{"formula": "SrAl2SiO6", "sg": "C2/c", "xc": "DFT-r2SCAN", "first-neighbor distance r(Si–O) [Å]": 1.61, "first-neighbor distance r(Al–O) [Å]": 1.76, "first-neighbor distance r(Sr–O) [Å]": 2.44}
{"formula": "Ag5Bi2Br12", "sg": "P-1", "xc": "r2SCAN+rVV10", "first-neighbor distance r(Ag–Br) [Å]": 2.67, "first-neighbor distance r(Bi–Br) [Å]": 2.85}